Computed values

According to r²SCAN, RbNaBr2 [R-3m] has an optical dielectric constant calculated with r2SCAN of 2.58.
At the r²SCAN level, wulfenite (PbMoO4) [I41/a] shows an optical dielectric constant calculated with r2SCAN of 4.91.
At the r²SCAN level, the lithium calcium titanium oxide Li2CaTiO4 [I-42m] shows an optical dielectric constant calculated with r2SCAN of 3.52.
According to r²SCAN, barium orthoborate (Ba3(BO3)2) [R-3c] has an optical dielectric constant calculated with r2SCAN of 3.15.
At the r²SCAN level, Li2BaGeO4 [P3121] shows an optical dielectric constant calculated with r2SCAN of 3.14.
At the r²SCAN level, Ba2LaBiO6 [R-3] shows an optical dielectric constant calculated with r2SCAN of 4.44.
According to r²SCAN, K4Ti2(PO4)F9 [P21/c] has an optical dielectric constant calculated with r2SCAN of 2.37.
At the r²SCAN level, Ba3Ti2GeO9 [Cm] shows an optical dielectric constant calculated with r2SCAN of 5.32.
According to r²SCAN, potassium plumbate (K2PbO3) [Cmc21] has an optical dielectric constant calculated with r2SCAN of 3.43.
At the r²SCAN level, RbCaBi [P4/nmm] shows an optical dielectric constant calculated with r2SCAN of 6.07.
At the r²SCAN level, the cesium magnesium antimonide CsMgSb [P63/mmc] shows an optical dielectric constant calculated with r2SCAN of 6.55.
At the r²SCAN level, the tin molybdenum oxide SnMoO4 [I41/a] shows an optical dielectric constant calculated with r2SCAN of 6.44.
At the r²SCAN level, MgBeSi2N4 [Pc] shows an optical dielectric constant calculated with r2SCAN of 4.19.
According to r²SCAN, the radium strontium molybdenum oxide Ra2SrMoO6 [R-3] has an optical dielectric constant calculated with r2SCAN of 4.35.
At the r²SCAN level, lithium azide (LiN3) [C2/m] shows an optical dielectric constant calculated with r2SCAN of 2.81.
At the r²SCAN level, TlSn2Se2Cl [Pmn21] shows an optical dielectric constant calculated with r2SCAN of 13.19.